Simulation summary

formula; space group; system; functional; remark; result
(SF₆)₇(PF₆); Im3̄m, No. 229; -; rev-vdW-DF2; -; E_f -1.83 eV atom⁻¹
PbZrO₃; R3̄c, No. 167; [11̄00], [0001] shear strain component = +4.5%; PBEsol; -; effective mass of electrons 0.34 m_0
Ag₂B₂TeS₂Se; C2, No. 5; -; LDA+SOC; doubtful: it includes the strain energy of another functional's geometry; ΔE_mix vs. C2 Ag₂B₂S₃Se and C2 Ag₂B₂Te₃Se 0.393 meV per atom
Tl2HgGeTe4; I-42m; electrons; HSE06 + spin-orbit coupling; -; "highest power factor normalised by the relaxation time at 300 K with a Seebeck coefficient of magnitude no less than 100 microvolts per K 6.1 ×10¹⁰ W/(m K² s); highest power factor normalised by the relaxation time at 600 K with a Seebeck coefficient of magnitude no less than 100 microvolts per K 24 ×10¹⁰ W/(m K² s)"
LaCuSnSe₃; P2₁/m, No. 11; -; r2SCAN+rVV10; -; "⟨q_Bader⟩(La) 1.78 e; ⟨q_Bader⟩(Cu) 0.31 e; ⟨q_Bader⟩(Sn) 1.00 e; ⟨q_Bader⟩(Se) -1.03 e"
high-temperature clinoenstatite (MgSiO₃); -; Ce-on-Mg substitution (CeMg), site 4e, (x, y, z) = (0, 0.74, 0.25), μ limit with the lowest defect E_form; r2SCAN with HSE06 band edges; further charges may be stable; formation energy with the Fermi level at midgap 0.91 eV
HfRuIrGa; F4̄3m, No. 216; -; r2SCAN; -; N(EF) including spin-orbit coupling 0.05 per eV per atom
Ba₅PtAu₂O; Cmc2₁, No. 36; -; r2SCAN; -; N(EF) including spin-orbit coupling 0.44 per eV per atom
amorphous Ta₀.₅₈Si₀.₂₅Hf₀.₁₇O₂.₂₉; -; -; r2SCAN+rVV10; a learned potential made the glass; mass density ρm 6.21 g/cm^3
RbIn2NpBr6; R3; -; r2SCAN+U; -; "average Bader volume per Rb atom 29.1 Å3; average Bader volume per In atom 34.0 Å3; average Bader volume per Np atom 22.6 Å3; average Bader volume per Br atom 43.4 Å3"
amorphous Ge₁₆S₄₄Se₁₆Si₂₄; -; -; r2SCAN with HSE06's shift; "a learned potential made the glass; this method failed a lab check: Tauc gap, between like materials"; computed Tauc gap 1.89 eV
CsAg₃ZrTe₄; P2₁/m, No. 11; -; r2SCAN+rVV10; -; "⟨q_Bader⟩(Cs) 0.82 e; ⟨q_Bader⟩(Ag) 0.08 e; ⟨q_Bader⟩(Zr) 1.68 e; ⟨q_Bader⟩(Te) -0.69 e"